DFT results

gamma-Fe₂SiO₄ / r²SCAN+U / density: 4.82 g/cm³ / energy above the convex hull of competing phases: 16 meV/atom; vs observed: density = 4.849 g/cm³ (γ (spinel), 296 K, X-ray diffraction)
amorphous 75SnO₂-16.2Al₂O₃-8.8In₂O₃ (mol%) / r²SCAN+rVV10 (remark: a learned potential made the glass) / density: 5.967 g/cm³ / elastic modulus (E): 137.623 GPa / ⟨CN_cation⟩: 5.548 / mean bond length ⟨d⟩: 2.025 Å / formation energy per atom (E_form): -2.089 eV atom⁻¹
Mg₂ZnS₃ (Cmc2₁, no. 36) / r2SCAN / density: 2.70 g/cm³ / energy above the convex hull of competing phases: 22 meV/atom / cohesive energy of the solid: 3.71 eV atom⁻¹
NaVOCl₄ (C2, no. 5) / rVV10 / density: 2.605 g/cm³ / nearest-neighbor distance averaged over all atoms: 2.192 Å / unit cell dimension a: 12.12 Å / b lattice parameter: 3.870 Å / lattice parameter c: 6.656 Å / conventional-cell β: 108.9 deg
MnWSiS₆ (Pc, no. 7) / r²SCAN+rVV10 / density: 3.68 g/cm³ / energy above the convex hull of competing phases: 38 meV/atom / cohesive energy of the solid: 4.69 eV atom⁻¹
NaNbO₃ (Pnma, no. 62) / r2SCAN / density: 4.65 g/cm³ / energy above the convex hull of competing phases: 7 meV/atom / cohesive energy of the solid: 5.94 eV atom⁻¹; vs observed: NaNbO3 (lueshite, Pbcm): density = 4.575 g/cm³ (X-ray density)
Y₄Au₃Zn (Pmm2, no. 25) / r2SCAN (remark: elastically unstable) / density: 8.86 g/cm³
LiCaAs (Pnma) / r2SCAN / density: 3.30 g/cm³ / energy above the convex hull of competing phases: -81 meV/atom / cohesive energy of the solid: 3.41 eV atom⁻¹
CoF₂ (Pbcn, no. 60) / r²SCAN+U / density: 4.64 g/cm³ / energy above the convex hull of competing phases: 14 meV/atom; vs observed: CoF2 (tetragonal, P42/mnm): density = 4.46 g/cm³
Sc₆TiV₃Ag₂ (I4mm, no. 107) / r2SCAN (remark: not the ground state; doubtful) / density: 4.767 g/cm³ / nearest-neighbor distance averaged over all atoms: 2.919 Å / unit cell dimension a: 4.871 Å / lattice parameter c: 20.15 Å / mean first-shell distance ⟨R⟩ for the Sc site: 3.138 Å
W₅Mo₄Re₃C₁₂ (P6̄, no. 174) / r2SCAN / density: 13.54 g/cm³ / energy above the convex hull of competing phases: 10 meV/atom / cohesive energy of the solid: 7.48 eV atom⁻¹ / density of states at the Fermi level: 0.17 per eV per atom
Na₃Li₁₂MgV₁₅SiO₄₈ (P1, no. 1), non-spin-polarized / r2SCAN / density: 3.02 g/cm³ / cohesive energy of the solid: 5.47 eV atom⁻¹